Simulation summary

BiTlS$_2$ (space group R$\bar{3}$m) by r2SCAN + spin-orbit coupling (remark: The undoped crystal's own electrons and holes change the coefficient by 10 μV/K or more up to 10¹⁸ per cm³ at 300 K, up to 10¹⁹ at 600 K and up to 10¹⁹ at 900 K, and the second set's often at heavier doping and lower temperature too. Those values, of which some even have their sign reversed, hang on the gap, and on giving electrons and holes the same relaxation time. r2SCAN usually makes a gap too narrow. HSE06 gives these bands a gap of 0.27 eV) → σ$_{aa}$/τ at zero doping and T = 300 K 0.046 ×10¹⁸ per Ω m s, σ$_{aa}$/τ at zero doping and T = 600 K 0.41 ×10¹⁸ per Ω m s, σ$_{aa}$/τ at zero doping and T = 900 K 1.4 ×10¹⁸ per Ω m s, intrinsic c-axis conductivity normalised by the relaxation time τ at 300 K 0.038 ×10¹⁸ per Ω m s, intrinsic c-axis conductivity normalised by the relaxation time τ at 600 K 0.30 ×10¹⁸ per Ω m s, intrinsic c-axis conductivity normalised by the relaxation time τ at 900 K 1.0 ×10¹⁸ per Ω m s
ordered HfSe$_{1.5}$S$_{0.5}$ (space group P$\bar{3}$m1) by r2SCAN + spin-orbit coupling (remark: The undoped crystal's own electrons and holes change the coefficient by 10 μV/K or more up to 10¹⁹ per cm³ at 900 K, and the second set's often at heavier doping and lower temperature too. Those values hang on the gap, and on giving electrons and holes the same relaxation time. r2SCAN usually makes a gap too narrow. HSE06 gives these bands a gap of 1.05 eV) → intrinsic conductivity per unit relaxation time (σ/τ) at T = 600 K 0.0079 ×10¹⁸ per Ω m s, intrinsic conductivity per unit relaxation time (σ/τ) at T = 900 K 0.16 ×10¹⁸ per Ω m s
InBiSe$_2$ (space group R3m) by r2SCAN + spin-orbit coupling (remark: The undoped crystal's own electrons and holes change the coefficient by 10 μV/K or more up to 10¹⁸ per cm³ at 300 K, up to 10¹⁹ at 600 K and up to 10²⁰ at 900 K, and the second set's often at heavier doping and lower temperature too. Those values hang on the gap, and on giving electrons and holes the same relaxation time. r2SCAN usually makes a gap too narrow. HSE06 gives these bands a gap of 0.20 eV) → σ$_{aa}$/τ at zero doping and T = 300 K 0.049 ×10¹⁸ per Ω m s, σ$_{aa}$/τ at zero doping and T = 600 K 0.91 ×10¹⁸ per Ω m s, σ$_{aa}$/τ at zero doping and T = 900 K 3.5 ×10¹⁸ per Ω m s, intrinsic c-axis conductivity normalised by the relaxation time τ at 300 K 0.026 ×10¹⁸ per Ω m s, intrinsic c-axis conductivity normalised by the relaxation time τ at 600 K 0.69 ×10¹⁸ per Ω m s, intrinsic c-axis conductivity normalised by the relaxation time τ at 900 K 3.3 ×10¹⁸ per Ω m s
CuBiSe$_2$ (space group Pnma) by r2SCAN + spin-orbit coupling (remark: The undoped crystal's own electrons and holes change the coefficient by 10 μV/K or more up to 10¹⁹ per cm³ at 600 K and up to 10²⁰ at 900 K, and the second set's often at heavier doping and lower temperature too. Those values, of which some even have their sign reversed, hang on the gap, and on giving electrons and holes the same relaxation time. r2SCAN usually makes a gap too narrow) → σ$_{aa}$/τ at zero doping and T = 300 K 0.0038 ×10¹⁸ per Ω m s, σ$_{aa}$/τ at zero doping and T = 600 K 0.45 ×10¹⁸ per Ω m s, σ$_{aa}$/τ at zero doping and T = 900 K 2.8 ×10¹⁸ per Ω m s, intrinsic σ/τ along b at 300 K 0.0025 ×10¹⁸ per Ω m s, intrinsic σ/τ along b at 600 K 0.29 ×10¹⁸ per Ω m s, intrinsic σ/τ along b at 900 K 1.8 ×10¹⁸ per Ω m s